When TlSe (Fm-3m) is calculated with r2SCAN+rVV10, the magnetic moment is 0.00 μB/formula unit.

We ran DFT (r2SCAN) on tetragonal NaTmMo<sub>2</sub>O<sub>8</sub> (No. 126) (remark: 4f moments left out) and found that its magnetic moment is 0.00 μB/formula unit.

When rhombohedral IrF<sub>3</sub> (iridium trifluoride) (No. 167) is calculated with DFT (r2SCAN), the magnetic moment is 0.00 μB/formula unit.

When hexagonal Sc<sub>3</sub>IrAl<sub>3</sub>Ge<sub>2</sub> (No. 189) is calculated with DFT (r2SCAN), the magnetic moment is 0.00 μB/formula unit.